Q: What does r2SCAN+D3(BJ)-ATM give for GeSiW (P3212)?
A: The volume of the unit cell is 126.5 Å³ and the number of formula units Z is 3.

Task: estimate the optB88-vdW result for CaNTl (P4/nmm).
Answer: unit cell volume (6 atoms) 119.4 Å³

Q: What does DFT-PBEsol give for N3Nb2Ta4 (Cm)?
A: The cell volume V (Z = 2) is 236.5 Å³ and the volume per atom is 13.14 Å³.

Task: estimate the DFT-r2SCAN result for As3In5O2S (Pmm2).
Answer: volume of the conventional unit cell 289.0 Å³ and number of formula units Z 1

Q: What does BLYP give for AuMnNi (I4mm) (remark: not the ground state)?
A: The unit cell volume is 91.09 Å³ and the number of atoms in the cell is 6.

Task: estimate the DFT-PBEsol result for MgCdZn2O4 (Pm).
Answer: cell volume 102.2 Å³ and number of atoms in the cell 8

Q: What does DFT-r2SCAN give for BiNaTa4 (P4/nmm)?
A: The volume of the unit cell (Z = 2) is 262.0 Å³.

Task: estimate the DFT-r2SCAN result for CrNi3P4 (Pm).
Answer: conventional cell volume 97.36 Å³ and number of formula units Z 1

Task: estimate the DFT-r2SCAN result for Sr4MgZn (P4/mmm).
Answer: volume of the unit cell (6 atoms) 241.7 Å³

Q: What does SevenNet-l3i5 (machine-learned potential) give for Sr4Bi3SbO14 (C2/m)?
A: The unit-cell volume is 677.0 Å³ and the number of atoms in the cell is 44.

Task: estimate the PBE+U result for Co9EuMg2 (P63/mmc).
Answer: unit cell volume (24 atoms) 331.4 Å³

Q: What does PET-OMat-S (machine-learned potential) give for Al3CuPtRh (Pmm2)?
A: The volume of the conventional unit cell (6 atoms) is 100.7 Å³ and the volume per atom is 16.79 Å³.

Q: What does DFT-PBEsol give for HfTi2Nb2C4As (P63/mmc)?
A: The unit-cell volume (Z = 2) is 239.4 Å³ and the volume per atom is 11.97 Å³.

Q: What does DFT-r2SCAN give for Zr4AuGa3 (Pmm2)?
A: The unit-cell volume (8 atoms) is 157.3 Å³.

Q: What does DFT (LDA) give for I3La (Fm-3m)?
A: The volume of the conventional unit cell (16 atoms) is 509.2 Å³.

Task: estimate the PET-OMAD-S (machine-learned potential) result for AlGaRh12Zr2 (I4/mmm).
Answer: unit-cell volume (32 atoms) 454.7 Å³ and volume per atom 14.21 Å³